According to r2SCAN+D3(BJ), SiSSe (P21/c) (uniaxial [001] strain of -1%) (remark: doubtful) has an effective mass of electrons of 0.62 m_0. According to r2SCAN, Ra2PoF8 (Imm2) has an effective mass of electrons of 3.40 m_0. At the r2SCAN level, MgLiF3 (R3c) shows an effective mass of electrons of 0.62 m_0. At the r2SCAN+rVV10 level, PbCa2I6 (R-3m) shows an effective mass of electrons of 0.44 m_0. At the r2SCAN level, TmSm2Li3Se6 (C2/m) shows an effective mass of electrons of 0.45 m_0. According to r2SCAN+rVV10, C11H10O4 (P-1) has an effective mass of electrons of 20.00 m_0. At the r2SCAN+U+rVV10 level, Fe2BaKBr8 (P1) shows an effective mass of electrons of 17.00 m_0. At the r2SCAN+rVV10 level, Np2YNa3Se6 (C2/m) shows an effective mass of electrons of 0.45 m_0.